Computed values

Crystal	Symmetry	Method	Result
Y₂AgTe	Cmcm, No. 63	r2SCAN+rVV10	maximum ρλ over the transport axes 68.0 ×10⁻¹⁶ Ω m²
WMo₇	R3̄m, No. 166	DFT-r2SCAN	maximum ρλ over the transport axes 8.03 ×10⁻¹⁶ Ω m²
CaMg2Pd2As2	R-3m	DFT-r2SCAN	maximum ρλ over the transport axes 30.1 ×10⁻¹⁶ Ω m²
LaYSc₆	P6̄m2, No. 187	DFT-r2SCAN	maximum ρλ over the transport axes 37.1 ×10⁻¹⁶ Ω m²; spin polarization of the current -51 %
Y4AsSe3	Cmmm	DFT-r2SCAN	maximum ρλ over the transport axes 19.3 ×10⁻¹⁶ Ω m²
HfNi11P	C2/m	DFT-r2SCAN	maximum ρλ over the transport axes 18.8 ×10⁻¹⁶ Ω m²; spin polarization of the current 38 %
V₄ZnSnC₂	P6̄m2, No. 187	DFT-r2SCAN	maximum ρλ over the transport axes 121 ×10⁻¹⁶ Ω m²
LaCoNiAs₂	P4/nmm, No. 129	DFT-r2SCAN	maximum ρλ over the transport axes 27.2 ×10⁻¹⁶ Ω m²; spin polarization of the current 12 %
La3Au4In2	C2/m	DFT-r2SCAN	maximum ρλ over the transport axes 24.1 ×10⁻¹⁶ Ω m²
strontium triarsenide	C2/m, No. 12	r2SCAN+rVV10	maximum ρλ over the transport axes 670 ×10⁻¹⁶ Ω m²
YNi₂GeSi	I4mm, No. 107	DFT-r2SCAN	maximum ρλ over the transport axes 12.1 ×10⁻¹⁶ Ω m²
Ti3PN2	P63/mmc	DFT-r2SCAN	maximum ρλ over the transport axes 10.7 ×10⁻¹⁶ Ω m²
BaPd₃	R3̄m, No. 166	DFT-r2SCAN	maximum ρλ over the transport axes 39.5 ×10⁻¹⁶ Ω m²; spin polarization of the current -10 %
Sc₃Mg₃PtAu₂	P6̄2m, No. 189	DFT-r2SCAN	maximum ρλ over the transport axes 27.7 ×10⁻¹⁶ Ω m²
Zr₅Bi₃N	P6₃/mcm, No. 193	DFT-r2SCAN	maximum ρλ over the transport axes 38.4 ×10⁻¹⁶ Ω m²
Mg₅Ga₄Ge	P4/mmm, No. 123	DFT-r2SCAN	maximum ρλ over the transport axes 10.9 ×10⁻¹⁶ Ω m²
Ba₈PdAu₃	R3̄m, No. 166	r2SCAN+rVV10	maximum ρλ over the transport axes 33.3 ×10⁻¹⁶ Ω m²; spin polarization of the current -14 %
Sc2Pt3In5	Cmc21	DFT-r2SCAN	maximum ρλ over the transport axes 50.6 ×10⁻¹⁶ Ω m²
Ca₃MgRh₈	R3m, No. 160	DFT-r2SCAN	maximum ρλ over the transport axes 10.9 ×10⁻¹⁶ Ω m²
Hf₄NiCuSb₂	Pm, No. 6	DFT-r2SCAN	maximum ρλ over the transport axes 67.3 ×10⁻¹⁶ Ω m²
HfGa2-type TiAl₂	-	DFT-r2SCAN	maximum ρλ over the transport axes 35.4 ×10⁻¹⁶ Ω m²
Ti₂Co₂Ni	Cmcm, No. 63	DFT-r2SCAN	maximum ρλ over the transport axes 53.7 ×10⁻¹⁶ Ω m²; spin polarization of the current -9 %
NiPt₂	Pnma, No. 62	DFT-r2SCAN	maximum ρλ over the transport axes 15.6 ×10⁻¹⁶ Ω m²; spin polarization of the current 25 %
Zr₂TiCo₃	Imma, No. 74	DFT-r2SCAN	maximum ρλ over the transport axes 15.1 ×10⁻¹⁶ Ω m²; spin polarization of the current 24 %
NbPd₂	I4/mmm, No. 139	DFT-r2SCAN	maximum ρλ over the transport axes 14.1 ×10⁻¹⁶ Ω m²
VZn₂	I4/mmm, No. 139	DFT-r2SCAN	maximum ρλ over the transport axes 31.7 ×10⁻¹⁶ Ω m²
La₂TiPt₄Ge₃	P4̄m2, No. 115	DFT-r2SCAN	maximum ρλ over the transport axes 76.7 ×10⁻¹⁶ Ω m²
Pd2Pt3In2	C2/m	DFT-r2SCAN	maximum ρλ over the transport axes 15.0 ×10⁻¹⁶ Ω m²
Ti6AuAl5	P2/m	DFT-r2SCAN	maximum ρλ over the transport axes 29.2 ×10⁻¹⁶ Ω m²
Sc₂Ir₃Ge	R3̄m, No. 166	DFT-r2SCAN	maximum ρλ over the transport axes 18.7 ×10⁻¹⁶ Ω m²
Sc₃Mg₃PdGe₂	P6̄2m, No. 189	DFT-r2SCAN	maximum ρλ over the transport axes 70.6 ×10⁻¹⁶ Ω m²
YAgGa2	Pnma	DFT-r2SCAN	maximum ρλ over the transport axes 200 ×10⁻¹⁶ Ω m²